We ran r2SCAN+rVV10 on the Mössbauer hyperfine parameters of 189Os in orthorhombic NbOsTe$_{4}$ (space group No. 31) and found that its average isomer shift relative to a ¹⁸⁹Ir source is 0.62 mm/s.